DFT results

Rb3HCl2 (P-3m1, no. 164) by r2SCAN+rVV10 shifted to the HSE06 gap => onset of direct absorption at 1 per μm 4.96 eV, theoretical onset above band gap 0.52 eV, onset of direct absorption at 10 per μm 5.18 eV, direct absorption at 589 nm 0.00 per μm, efficiency of an ideal solar cell 0.5 μm thick by direct absorption 0.0 %
BaCu8P4 (I4/m, no. 87) by r2SCAN meta-GGA => vibrational free energy (50 K) 32 meV/atom, vibrational free energy (100 K) 27 meV/atom, vibrational free energy (200 K) 7 meV/atom, vibrational free energy (298 K) -23 meV/atom, vibrational free energy (600 K) -160 meV/atom, vibrational free energy (1000 K) -400 meV/atom
Sr4Zn3In (Pmm2, no. 25) by r2SCAN meta-GGA => resistivity times mean free path along worst axis 56.7 ×10⁻¹⁶ Ω m²
CuNi3Al6 (Amm2) by MACE-MPA-0 (machine-learned potential) => energy of formation -0.4 eV/atom
BaTi8O16 (C2/c, no. 15) by r2SCAN+U => electrons per atom (filled shells, Ba 5p) 5.9, band centre from the valence band top (filled shells, Ba 5p) -13.46 eV, electrons per atom (filled shells, Ti 3d) 1.9, band centre from the valence band top (filled shells, Ti 3d) -5.47 eV, electrons per atom (filled shells, O 2p) 4.9, band centre from the valence band top (filled shells, O 2p) -4.99 eV
Fe4Ni5Pt (Amm2, no. 38) by r2SCAN meta-GGA => density of states within about 0.2 eV of the Fermi level 0.614 states/eV per atom, spin polarisation near the Fermi level -51.77 %, largest spin moment on one atom 3.039 μB
Mg4MnTe4Se (I-4, no. 82), 300 K by r2SCAN+rVV10 => frequency below which heat is carried (50%) 30 cm-1, frequency below which heat is carried (90%) 65 cm-1
Ag3Te2 (P-42_1m, no. 113) by r2SCAN+rVV10 => energy of formation 0.0 eV/atom
Mg4Pd5Bi (P4/mmm, no. 123) by r2SCAN meta-GGA => volume 17 Å³/atom
Ba3Pt2Au3 (Cmcm, no. 63) by r2SCAN meta-GGA => resistivity times mean free path along worst axis 107 ×10⁻¹⁶ Ω m²
NdMgNi4H7 (F-43m, no. 216) by HSE06 hybrid DFT (remark: 4f levels left out) => theoretical least direct gap 0.72 eV
AlH3 (Cmcm, no. 63), 600 K by r2SCAN meta-GGA => median free path (heat carriers) 22 nm, median speed (heat carriers) 4.7 km/s, median lifetime (heat carriers) 5.2 ps
Nb5Si3B (P6_3/mcm, no. 193) by r2SCAN meta-GGA => phonon-limited resistivity at 300 K 40 μΩ cm
AgCdAlTe3 (C2221) by r2SCAN+rVV10 => volume 32 Å³/atom
KCeTe2 (R-3m) by r2SCAN+rVV10 => electron density of states mass 21 m_e, effective density of conduction states at 300 K 2.5e+21 per cm³, distance to the next conduction band of its spin 0.00 eV, hole density of states mass 28 m_e, effective density of valence states at 300 K 3.7e+21 per cm³, distance to the next valence band of its spin 0.81 eV
MnRhPdSn (I-4m2) by r2SCAN meta-GGA => largest spin moment within a sphere 4.12 μB